Computed values

Crystal, Symmetry, System, Theory, Result
ordered Sc0.5In0.5N, P4/nmm, -1.5% equibiaxial strain in (001), PBEsol, total energy per atom referenced to zero strain 6.455 meV/atom; avg. in-plane stress (+ = tension) -5.818 GPa
PbSnSSe, R-3m, -3% biaxial (0001) strain at constant perpendicular cell length, HSE06, total energy per atom referenced to zero strain 20.14 meV/atom; avg. in-plane stress (+ = tension) -3.978 GPa
SnSi2, I-4m2, -2% equibiaxial strain in (001), LDA, total energy per atom referenced to zero strain 7.860 meV/atom; avg. in-plane stress (+ = tension) -2.685 GPa
WZ gallium arsenide, -, +3% biaxial (11-20) strain at constant perpendicular cell length, LDA, total energy per atom referenced to zero strain 20.90 meV/atom; avg. in-plane stress (+ = tension) 4.604 GPa
NaFeAlH6, P312, +1.5% biaxial strain in the (0001) plane, PBEsol, total energy per atom referenced to zero strain 1.896 meV/atom; avg. in-plane stress (+ = tension) 2.562 GPa
TlSbF4, C2, +2% biaxial (001) strain at constant perpendicular cell length, MACE-MPA-0 (machine-learned potential), total energy per atom referenced to zero strain 1.158 meV/atom; avg. in-plane stress (+ = tension) 0.389 GPa
ordered Cd0.75Zn0.25S0.75Te0.25, P3m1, +3% biaxial (0001) strain at constant perpendicular cell length, BEEF-vdW, total energy per atom referenced to zero strain 12.67 meV/atom; avg. in-plane stress (+ = tension) 2.569 GPa
Cs3Cl2Br, P-6m2, +0.8% strain applied along the [0001] axis, LDA, total energy per atom referenced to zero strain 0.200 meV/atom; uniaxial normal stress (compression negative) 0.202 GPa
PdPt2Sb2, R-3m, "under uniaxial strain of +2% in the [11-20] direction, other dimensions fixed", SevenNet-0 (machine-learned potential), total energy per atom referenced to zero strain 3.188 meV/atom; uniaxial normal stress (compression negative) 2.455 GPa
ordered InAs0.8Sb0.2, R3m, -0.75% strain applied along the [11-20] axis, PBEsol, total energy per atom referenced to zero strain 0.251 meV/atom; uniaxial normal stress (compression negative) -0.421 GPa
Zr3S2Se2Te2, P-3m1, +2% biaxial (0001) strain at constant perpendicular cell length, BEEF-vdW, total energy per atom referenced to zero strain 6.388 meV/atom; avg. in-plane stress (+ = tension) 1.817 GPa
ordered Rb1.5K0.5CuSb, Pm, -3.6% strain applied along the [100] axis, PET-OMAD-S (machine-learned potential), total energy per atom referenced to zero strain 1.499 meV/atom; uniaxial normal stress (compression negative) -0.360 GPa